Compound & Method & Remark & Pressure [GPa] \\
\hline
Si0.321C0.679:H glass (16 at.% H, ρ = 2.452 g/cm³) & r2SCAN+rVV10 & a learned potential made the glass & 2.4 \\